With PET-OMat-S (machine-learned potential), we obtain for ScTi3 in Pmmn a unit cell volume of 151.1 Å³ and a number of atoms in the cell of 8.
Calculations on In2B4SbAs5 in Cm with PET-OMAD-S (machine-learned potential) yield a unit cell volume (24 atoms) of 448.9 Å³ and a volume per atom of 18.70 Å³.
With HSE06 hybrid DFT, we obtain for Y2ZnSi2 in Immm a unit cell volume of 203.5 Å³ and a number of formula units Z of 2.
With DFT (PBEsol), we obtain for Mn2FeCoNi2 in P3m1 a unit cell volume of 67.63 Å³, a number of atoms in the cell of 6 and a volume per atom of 11.27 Å³.
Calculations on MoTlF6 in R-3 with r2SCAN meta-GGA (remark: doubtful: it relaxed to a cell whose proportions differ from the given one's by over 8%) yield a unit cell volume (hexagonal axes, 24 atoms) of 437.1 Å³.
Calculations on ordered Ga0.5Al1.5O3 in Cm with r2SCAN meta-GGA yield a unit cell volume of 192.3 Å³ and a number of atoms in the cell of 20.
Calculations on Ga4NPAs2 in R3m with r2SCAN meta-GGA yield a unit cell volume (hexagonal axes) of 460.9 Å³ and a number of formula units Z of 3.
With HISS, we obtain for MgTiBr6 in R-3 a unit cell volume (hexagonal axes, Z = 3) of 650.0 Å³ and a volume per atom of 27.08 Å³.
Calculations on ordered Ta0.25Nb0.75Te2 in P-6m2 with r2SCAN+rVV10 yield a unit cell volume (12 atoms) of 330.0 Å³ and a volume per atom of 27.50 Å³.
Calculations on siderite (FeCO3) in R-3c with DFT (PBE) yield a unit cell volume (hexagonal axes) of 293.9 Å³ and a number of formula units Z of 6.
With r2SCAN+U, we obtain for Tl3Fe2PaO6 in P-3m1 a unit cell volume (12 atoms) of 239.9 Å³.
With MACE-MPA-0 (machine-learned potential), we obtain for WTiSiC3 in P3m1 a unit cell volume (Z = 1) of 71.67 Å³.
Calculations on BaGa2In2O7 in R32 with N12 yield a unit cell volume (hexagonal axes) of 712.4 Å³, a number of atoms in the cell of 36 and a volume per atom of 19.79 Å³.
With MS-PBEl, we obtain for TaV2Ni6Zn3 in Cmmm a unit cell volume (Z = 2) of 288.8 Å³.
With r2SCAN meta-GGA, we obtain for LiTi3CN3 in Pm-3m a unit cell volume of 74.40 Å³ and a number of formula units Z of 1.
With r2SCAN meta-GGA, we obtain for La9BiP6S2 in R-3 a unit cell volume (hexagonal axes) of 1529 Å³ and a number of atoms in the cell of 54.